| Formula | Space group | System | Functional | Result |
|---|---|---|---|---|
| BaPdAl2O5 | Cmcm | - | PET-MAD, harmonic, on a structure that the potential relaxed and DFT didn't | first phononic band gap edge ratio from a machine-learned interatomic potential (upper/lower, 1 when there is no gap) 1.15; vibrational zero-point energy calculated with a machine learning force field 72.8 meV atom⁻¹; vibrational entropy at 298 K by a learned potential 169.2 J/(mol K) |
| Tl7Th6F31 | R3 | element: F | PET-MAD, harmonic, on a structure that the potential relaxed and DFT didn't | first phononic band gap edge ratio from a machine-learned interatomic potential (upper/lower, 1 when there is no gap) 1.06; vibrational zero-point energy calculated with a machine learning force field 35.5 meV atom⁻¹; vibrational entropy at 298 K by a learned potential 1518 J/(mol K); average vibrational frequency of F from a machine-learning potential 236 cm^-1; mean force constant of F from a machine-learned potential 76 N/m |
| La2PdS5 | Pc, No. 7 | - | PET-MAD, harmonic, on a structure that the potential relaxed and DFT didn't | first phononic band gap edge ratio from a machine-learned interatomic potential (upper/lower, 1 when there is no gap) 1.02; vibrational zero-point energy calculated with a machine learning force field 35.7 meV atom⁻¹; vibrational entropy at 298 K by a learned potential 253.6 J/(mol K) |
| Mo2SiO5 | P-1 | - | PET-MAD, harmonic, on a structure that the potential relaxed and DFT didn't | first phononic band gap edge ratio from a machine-learned interatomic potential (upper/lower, 1 when there is no gap) 1.11; vibrational zero-point energy calculated with a machine learning force field 79.3 meV atom⁻¹; vibrational entropy at 298 K by a learned potential 120.8 J/(mol K) |
| RbLiHgS2 | I-4m2, No. 119 | - | a learned potential, harmonic, on a structure that the potential relaxed and DFT didn't | first phononic band gap edge ratio from a machine-learned interatomic potential (upper/lower, 1 when there is no gap) 1.14; vibrational zero-point energy calculated with a machine learning force field 31.7 meV atom⁻¹; vibrational entropy at 298 K by a learned potential 187.0 J/(mol K) |
| NiRh2Sb3 | P63/mmc, No. 194 | - | PET-MAD, harmonic, on a structure that the potential relaxed and DFT didn't | first phononic band gap edge ratio from a machine-learned interatomic potential (upper/lower, 1 when there is no gap) 1.09; vibrational zero-point energy calculated with a machine learning force field 25.5 meV atom⁻¹; vibrational entropy at 298 K by a learned potential 223.8 J/(mol K) |
| GeReS3 | P21/c, No. 14 | element: Ge | a learned potential, harmonic, on a structure that the potential relaxed and DFT didn't | first phononic band gap edge ratio from a machine-learned interatomic potential (upper/lower, 1 when there is no gap) 1.06; vibrational zero-point energy calculated with a machine learning force field 46.0 meV atom⁻¹; vibrational entropy at 298 K by a learned potential 131.0 J/(mol K); average vibrational frequency of Ge from a machine-learning potential 148 cm^-1; MLIP-predicted per-axis RMS thermal displacement of Ge atoms at 298 K 0.118 Å |
| MgFeGa | Cmcm, No. 63 | - | PET-OMat, harmonic, on a structure that the potential relaxed and DFT didn't | first phononic band gap edge ratio from a machine-learned interatomic potential (upper/lower, 1 when there is no gap) 1; vibrational zero-point energy calculated with a machine learning force field 33.3 meV atom⁻¹; vibrational entropy at 298 K by a learned potential 93.3 J/(mol K) |
| CoSnNbO6 | P321, No. 150 | - | PET-MAD, harmonic, on a structure that the potential relaxed and DFT didn't | first phononic band gap edge ratio from a machine-learned interatomic potential (upper/lower, 1 when there is no gap) 1; vibrational zero-point energy calculated with a machine learning force field 73.0 meV atom⁻¹; vibrational entropy at 298 K by a learned potential 148.5 J/(mol K) |
| LiAuGe2Cl6 | Pa-3, No. 205 | - | a learned potential, harmonic, on a structure that the potential relaxed and DFT didn't | first phononic band gap edge ratio from a machine-learned interatomic potential (upper/lower, 1 when there is no gap) 1.17; vibrational zero-point energy calculated with a machine learning force field 33.2 meV atom⁻¹; vibrational entropy at 298 K by a learned potential 362 J/(mol K) |
| Zr6CI12 | R-3, No. 148 | element: C | a learned potential, harmonic, on a structure that the potential relaxed and DFT didn't | first phononic band gap edge ratio from a machine-learned interatomic potential (upper/lower, 1 when there is no gap) 1.09; vibrational zero-point energy calculated with a machine learning force field 26.6 meV atom⁻¹; vibrational entropy at 298 K by a learned potential 788 J/(mol K); average vibrational frequency of C from a machine-learning potential 583 cm^-1; MLIP-predicted per-axis RMS thermal displacement of C atoms at 298 K 0.099 Å |
| La2NiMnO6 | R32 | - | a learned potential, harmonic, on a structure that the potential relaxed and DFT didn't | first phononic band gap edge ratio from a machine-learned interatomic potential (upper/lower, 1 when there is no gap) 1; vibrational zero-point energy calculated with a machine learning force field 60.7 meV atom⁻¹; vibrational entropy at 298 K by a learned potential 210 J/(mol K) |
| LaBiPdS5 | P21, No. 4 | - | PET-MAD, harmonic, on a structure that the potential relaxed and DFT didn't | first phononic band gap edge ratio from a machine-learned interatomic potential (upper/lower, 1 when there is no gap) 1.05; vibrational zero-point energy calculated with a machine learning force field 34.1 meV atom⁻¹; vibrational entropy at 298 K by a learned potential 271.2 J/(mol K) |
| In2MoO5 | Pnma, No. 62 | - | PET-OMat, harmonic, on a structure that the potential relaxed and DFT didn't | first phononic band gap edge ratio from a machine-learned interatomic potential (upper/lower, 1 when there is no gap) 1.06; vibrational zero-point energy calculated with a machine learning force field 57.7 meV atom⁻¹; vibrational entropy at 298 K by a learned potential 182.4 J/(mol K) |
| Zn2CoF6 | P42/mnm | - | PET-OMat, harmonic, on a structure that the potential relaxed and DFT didn't | first phononic band gap edge ratio from a machine-learned interatomic potential (upper/lower, 1 when there is no gap) 1; vibrational zero-point energy calculated with a machine learning force field 45.5 meV atom⁻¹; vibrational entropy at 298 K by a learned potential 230.4 J/(mol K) |
| K2BaYSe3I | P21/m | - | a learned potential, harmonic, on a structure that the potential relaxed and DFT didn't | first phononic band gap edge ratio from a machine-learned interatomic potential (upper/lower, 1 when there is no gap) 1; vibrational zero-point energy calculated with a machine learning force field 21.0 meV atom⁻¹; vibrational entropy at 298 K by a learned potential 343.2 J/(mol K) |
| NbVO5 | P4/n | - | a learned potential, harmonic, on a structure that the potential relaxed and DFT didn't | first phononic band gap edge ratio from a machine-learned interatomic potential (upper/lower, 1 when there is no gap) 1.42; vibrational zero-point energy calculated with a machine learning force field 73.9 meV atom⁻¹; vibrational entropy at 298 K by a learned potential 133.7 J/(mol K) |
| zinc titanium nitride (ZnTiN2) | P3m1, No. 156 | - | a learned potential, harmonic, on a structure that the potential relaxed and DFT didn't | first phononic band gap edge ratio from a machine-learned interatomic potential (upper/lower, 1 when there is no gap) 1.09; vibrational zero-point energy calculated with a machine learning force field 68.7 meV atom⁻¹; vibrational entropy at 298 K by a learned potential 76.0 J/(mol K) |
| GeWO5 | P-1 | - | PET-MAD, harmonic, on a structure that the potential relaxed and DFT didn't | first phononic band gap edge ratio from a machine-learned interatomic potential (upper/lower, 1 when there is no gap) 1; vibrational zero-point energy calculated with a machine learning force field 76.7 meV atom⁻¹; vibrational entropy at 298 K by a learned potential 119.7 J/(mol K) |
| NdNi2SbO6 | Pnma, No. 62 | - | PET-OMat, harmonic, on a structure that the potential relaxed and DFT didn't | first phononic band gap edge ratio from a machine-learned interatomic potential (upper/lower, 1 when there is no gap) 1.01; vibrational zero-point energy calculated with a machine learning force field 62.5 meV atom⁻¹; vibrational entropy at 298 K by a learned potential 197 J/(mol K) |
| PrZrCl7 | P21/c, No. 14 | - | PET-OMat, harmonic, on a structure that the potential relaxed and DFT didn't | first phononic band gap edge ratio from a machine-learned interatomic potential (upper/lower, 1 when there is no gap) 1.06; vibrational zero-point energy calculated with a machine learning force field 28.9 meV atom⁻¹; vibrational entropy at 298 K by a learned potential 341.1 J/(mol K) |
| Sc3Sn4B | P2/c, No. 13 | - | PET-MAD, harmonic, on a structure that the potential relaxed and DFT didn't | first phononic band gap edge ratio from a machine-learned interatomic potential (upper/lower, 1 when there is no gap) 1.26; vibrational zero-point energy calculated with a machine learning force field 35.1 meV atom⁻¹; vibrational entropy at 298 K by a learned potential 274.4 J/(mol K) |
| Al2ZrS5 | I-4m2 | - | PET-MAD, harmonic, on a structure that the potential relaxed and DFT didn't | first phononic band gap edge ratio from a machine-learned interatomic potential (upper/lower, 1 when there is no gap) 1; vibrational zero-point energy calculated with a machine learning force field 46.9 meV atom⁻¹; vibrational entropy at 298 K by a learned potential 196.8 J/(mol K) |
| spinel CdGa2O4 | Fd-3m | - | a learned potential, harmonic, on a structure that the potential relaxed and DFT didn't | first phononic band gap edge ratio from a machine-learned interatomic potential (upper/lower, 1 when there is no gap) 1.03; vibrational zero-point energy calculated with a machine learning force field 67.4 meV atom⁻¹; vibrational entropy at 298 K by a learned potential 131.6 J/(mol K) |